{"compound": "UTeO6", "space_group": "R-3, #148", "method": "r²SCAN", "energy of formation [eV/atom]": -2.10}
{"compound": "CrVO4-type VPO4", "space_group": "Cmcm, #63", "method": "r2SCAN+rVV10", "energy of formation [eV/atom]": -2.60}